Computed values

Mn3OF5 (P-1)
functional: HSE06
calculated energy gap for one spin direction: 6.34 eV

LiCdZnF6 (P4_2nm)
functional: HSE06
calculated energy gap for one spin direction: 7.18 eV

Sr6Ca2Co3Fe5O24 (P2)
functional: HSE06
calculated energy gap for one spin direction: 1.84 eV

NaSc4F12 (I4/mmm)
functional: HSE06
calculated energy gap for one spin direction: 9.64 eV

Li2Cu2F5 (P2_1/m)
functional: HSE06
calculated energy gap for one spin direction: 4.53 eV

Mn5S8 (C2/m)
functional: HSE06
calculated energy gap for one spin direction: 1.76 eV

PdCrTeO6 (P42nm)
functional: HSE06
calculated energy gap for one spin direction: 2.32 eV

Ce6NbO12 (R-3)
functional: HSE06
calculated energy gap for one spin direction: 5.16 eV

Pd2RhO4 (C2/m)
functional: HSE06
calculated energy gap for one spin direction: 1.20 eV

RbCaMn2Cl8 (P-3)
functional: HSE06
calculated energy gap for one spin direction: 6.09 eV

Cu6MnWSe8 (P-4m2)
functional: HSE06
calculated energy gap for one spin direction: 1.63 eV

Ba4YNb3O12 (Im-3m)
functional: HSE06
calculated energy gap for one spin direction: 4.37 eV